First-principles data

## monoclinic NdS2 in No. 14
DFT-r2SCAN results
average phonon frequency of the Nd atoms: 111 cm^-1
average phonon frequency of the S atoms: 233 cm^-1

## orthorhombic C2H6N4O4PRb in No. 43
r2SCAN+rVV10 results
average phonon frequency of the Rb atoms: 80 cm^-1
average phonon frequency of the C atoms: 998 cm^-1
average phonon frequency of the P atoms: 612 cm^-1
average phonon frequency of the O atoms: 490 cm^-1
average phonon frequency of the N atoms: 688 cm^-1
average phonon frequency of the H atoms: 1735 cm^-1

## half-Heusler LiMgBi
r2SCAN+rVV10 results
average phonon frequency of the Li atoms: 260 cm^-1
average phonon frequency of the Mg atoms: 203 cm^-1
average phonon frequency of the Bi atoms: 73 cm^-1

## β-MoB in Cmcm
DFT-r2SCAN results
average phonon frequency of the Mo atoms: 213 cm^-1
average phonon frequency of the B atoms: 566 cm^-1

## cubic La3Bi5O12 in No. 217
DFT-r2SCAN results
average phonon frequency of the La atoms: 133 cm^-1
average phonon frequency of the Bi atoms: 115 cm^-1
average phonon frequency of the O atoms: 362 cm^-1

## HfNiSi in Pnma
DFT-r2SCAN results
average phonon frequency of the Hf atoms: 132 cm^-1
average phonon frequency of the Ni atoms: 194 cm^-1
average phonon frequency of the Si atoms: 351 cm^-1

## monoclinic Ca2FeNbO6 in No. 14
r2SCAN+U results
average phonon frequency of the Ca atoms: 208 cm^-1
average phonon frequency of the Fe atoms: 244 cm^-1
average phonon frequency of the Nb atoms: 252 cm^-1
average phonon frequency of the O atoms: 409 cm^-1

## rhombohedral Ba2NdSbO6 in No. 148
DFT-r2SCAN results
average phonon frequency of the Ba atoms: 93 cm^-1
average phonon frequency of the Nd atoms: 158 cm^-1
average phonon frequency of the Sb atoms: 246 cm^-1
average phonon frequency of the O atoms: 375 cm^-1

## monoclinic K2CoF4 in No. 12
r2SCAN+U results
average phonon wavenumber: 207 cm^-1
Debye characteristic temperature from the first moment of the phonon spectrum: 396 K
largest phonon band gap: 0 cm^-1
vibrational energy at 0 K: 38.4 meV per atom
isochoric specific heat capacity (298 K): 0.742 J/g·K

## tetragonal TlNdMo2O8 in No. 126
DFT-r2SCAN results
average phonon frequency of the Tl atoms: 37 cm^-1
average phonon frequency of the Nd atoms: 135 cm^-1
average phonon frequency of the Mo atoms: 291 cm^-1
average phonon frequency of the O atoms: 425 cm^-1

## monoclinic CuSeO4 in No. 15
DFT-r2SCAN results
average phonon frequency of the Cu atoms: 206 cm^-1
average phonon frequency of the Se atoms: 331 cm^-1
average phonon frequency of the O atoms: 461 cm^-1

## hexagonal Mn3Ir in No. 194
DFT-r2SCAN results
average phonon frequency of the Mn atoms: 191 cm^-1
average phonon frequency of the Ir atoms: 111 cm^-1

## oP10-CrB4
DFT-r2SCAN results
average phonon frequency of the Cr atoms: 369 cm^-1
average phonon frequency of the B atoms: 637 cm^-1

## orthorhombic V2O3F in No. 63
r2SCAN+U results
average phonon frequency of the V atoms: 323 cm^-1
average phonon frequency of the O atoms: 454 cm^-1
average phonon frequency of the F atoms: 315 cm^-1

## tetragonal ordered Na0.5Li0.5AlTe2 in No. 82
r2SCAN+rVV10 results
average phonon frequency of the Na atoms: 157 cm^-1
average phonon frequency of the Li atoms: 249 cm^-1
average phonon frequency of the Al atoms: 284 cm^-1
average phonon frequency of the Te atoms: 93 cm^-1

## In2SbAs in I-42d
r2SCAN+rVV10 results
average phonon wavenumber: 132 cm^-1
Debye characteristic temperature from the first moment of the phonon spectrum: 252 K
largest phonon band gap: 17 cm^-1
vibrational energy at 0 K: 24.5 meV per atom
isochoric specific heat capacity (298 K): 0.225 J/g·K